Formula, Symmetry, Case, Functional, Shortest As···As pair distance d_min [Å]
Y4Zn2Ge2AsN7, P1, middle pair, HSE06, 4.337